DFT results

PdNb (No. 123) by PET-OMAD-S (machine-learned potential) → lowest optical phonon frequency at Γ (imaginary shown as negative) 142.7 cm⁻¹, αV/3 (300 K) 13.76 ppm/°C, CTE perpendicular to c at 300 K 7.986 ppm/°C, linear thermal expansivity along c at 300 K 25.30 ppm/°C, average Grüneisen parameter at 300 K 3.015, molar heat capacity at constant pressure and 300 K 49.44 J/(mol K)
GaIrSc2 (No. 225) by PET-OMAD-S (machine-learned potential) → lowest optical phonon frequency at Γ (imaginary shown as negative) 84.88 cm⁻¹, αV/3 (300 K) 12.03 ppm/°C, average Grüneisen parameter at 300 K 1.973, molar heat capacity at constant pressure and 300 K 96.04 J/(mol K), entropy (298.15 K) 146.52 J/(mol K)
Y6Al2C (Fm-3m) by DFT-r2SCAN → lowest optical phonon frequency at Γ (imaginary shown as negative) 43.84 cm⁻¹, αV/3 (300 K) 10.29 ppm/°C, average Grüneisen parameter at 300 K 1.230, molar heat capacity at constant pressure and 300 K 214.65 J/(mol K), entropy (298.15 K) 309.78 J/(mol K)
IrRuSc2 (No. 225) by DFT-r2SCAN → lowest optical phonon frequency at Γ (imaginary shown as negative) 159.6 cm⁻¹, αV/3 (300 K) 7.747 ppm/°C, average Grüneisen parameter at 300 K 1.650, molar heat capacity at constant pressure and 300 K 94.96 J/(mol K), entropy (298.15 K) 122.28 J/(mol K)